compound & symmetry & functional & formation energy [eV per atom] \\
\hline
Ag₂Rb₂Se₄Ti & C222, No. 21 & PET-MAD-S 1.6 (machine-learned potential) & -1.1 \\